Simulation summary

ScInS3 [Cmc21], bands: r2scan, direction: fastest, kelvin: 300, field: 100, length: 50 by Monte Carlo on r2SCAN's valleys (remark: still rising where the simulation ends) => maximum of the electron velocity–field curve 0.407 10⁷ cm/s
Ruddlesden-Popper Sr$_{2}$TiO$_{4}$ [I4/mmm] by ensemble Monte Carlo (on r2SCAN's valleys corrected by HSE06) (remark: still rising where the simulation ends) => maximum of the electron velocity–field curve 1.44 10⁷ cm/s